First-principles data

r2SCAN+rVV10 run on CeHfF7 in No. 4 finished: shear modulus G = 23 GPa, Young's modulus E = 55 GPa
r2SCAN meta-GGA run on Ti7Ga3 in No. 12 finished: shear modulus G = 50.9 GPa, Young's modulus E = 132 GPa, Poisson coefficient = 0.30, D_calc = 5.54 g/cc, B = 110 GPa, A^U = 2.3